Computed values

| Crystal | Space group | Theory | Result |
|---|---|---|---|
| BaZrAl8 | C2/m | r2SCAN | cell volume 414.4 Å³; number of atoms in the cell 20 |
| HfKLaO6Ti | F-43m | SevenNet-l3i5 (machine-learned potential) | cell volume 523.6 Å³; number of formula units Z 4 |